Calculations on Co₃PdCu₄ (P4/mmm) (double counting: fixed, bands: pbesol, kelvin: 600) with PBEsol+DMFT at 600 K with a fixed double counting yield a share of the density of states projected onto magnetic ions at the poorer gap edge in dynamical mean-field theory (0 if there is no gap or a wide band sets it) of 0.00 %. Calculations on LaGaGe (P3m1) with DFT-r2SCAN yield a ρλ along the worst axis of 68.9 ×10⁻¹⁶ Ω m². Calculations on Pb2NiNpO8 (Cmmm) with r2SCAN+U yield a density of states effective mass for electrons of 2.6 m0, a conduction band effective density of states Nc at 300 K of 1e+20 cm^-3, an energy offset of the next same-spin conduction band of 0.03 eV, a m*_DOS,h of 26 m0, an effective valence band density of states (300 K) of 3.3e+21 cm^-3 and a splitting between the top valence band and the next same-spin band of 0.19 eV. Calculations on CsNaAg₂Te₂ (P3̄m1) with r2SCAN+rVV10 yield an elastic shear modulus of 16 GPa and an E of 40 GPa. With r2SCAN+rVV10 shifted to the HSE06 gap, we obtain for C13H14FNO7S (P21) a long-wavelength refractive index of 1.74, an electronic part of the relative permittivity (εel) of 3.04, a refractive index at a wavelength of 589 nm of 1.78, a double refraction at long wavelengths of 0.324, a Δn at 589 nm of 0.366 and a Vd of 24. With DFT-r2SCAN, we obtain for LaCoSiN (P4/nmm) a reflectivity at 450 nm of 36 %, a reflectivity at 550 nm of 34 %, a reflectivity at 633 nm of 34 % and a reflectivity at 650 nm of 34 %. Calculations on Mn₅Si₃ (I4mm) with DFT-r2SCAN yield an elastic shear modulus of 86.3 GPa, an E of 209 GPa, a ν of 0.21, a density ρ of 6.21 g/cm3, a bulk modulus (K) of 120 GPa and a universal anisotropy index A^U of 0.73. When Mn5Si3 (Mn5Si3 type, P63/mcm) is measured, the density is 6.024 g/cm³. With DFT-r2SCAN, we obtain for Li3PrSe3 (R-3) a volume of 23.7 Å^3/atom. With DFT-HSE06, we obtain for jimboite (manganese orthoborate) a magnitude of the largest Mn magnetic moment within atomic spheres of 4.26 Bohr magnetons. Calculations on Ir₂FeAl (P4/mmm) with DFT-r2SCAN yield an ωp of 2.15 eV, a Fermi-surface rms average of vF of 2.40 ×10⁵ m/s, a λ × ρ0 of 34.8 ×10⁻¹⁶ Ω m², a plasma frequency along the direction where it is lowest of 0.70 eV, a plasma frequency along the direction where it is highest of 2.59 eV and a resistivity scaling figure of merit ρλ for the best axis of 25.0 ×10⁻¹⁶ Ω m². Calculations on Rb3CaCe2Se6 (C2/m) with r2SCAN+rVV10 yield an electron occupation of the 4p subshell per rubidium atom of 6.0, a centroid of the occupied Rb 4p PDOS (EF = 0) of -11.03 eV, an electron occupation of the 5d subshell per cerium atom of 2.0, an electron occupation of the 4f subshell per cerium atom of 1.1, a centroid of the occupied Ce 4f PDOS (EF = 0) of -0.70 eV and an electron occupation of the 4p subshell per selenium atom of 4.9. Calculations on CuIn₄SbS₈ (R3m) with DFT-r2SCAN yield an interband ε2 at 0.5 eV of 0.19, an interband ε2 at 0.75 eV of 0.55, an interband ε2 at 1 eV of 0.39, an interband ε2 at 1.25 eV of 0.35, an interband ε2 at 1.5 eV of 0.59 and an interband ε2 at 2 eV of 3.4. Calculations on rubidium metaborate (RbBO₂) (R3̄c) with r2SCAN0 yield a ΔHf of -2.47 eV atom⁻¹. When it is measured, the formation enthalpy is -971 kJ/mol (298 K). Calculations on La at the Hf position in Ca₆HfO₈ (Fm3̄m) with r2SCAN, against HSE06's band edges yield an acceptor transition level relative to the valence band maximum of 1.72 eV and a deepest defect level measured from the nearest band edge of 1.72 eV. Calculations on ZrCrRuAl (F4̄3m) with DFT-r2SCAN yield an avg. Bader vol. (Zr) of 13.3 Å3, an avg. Bader vol. (Cr) of 14.6 Å3, an avg. Bader vol. (Ru) of 24.6 Å3 and an avg. Bader vol. (Al) of 10.4 Å3. With r2SCAN+rVV10, we obtain for BaLa₂Se₄ (I4̄2d) an average electron effective mass of 0.76 m0.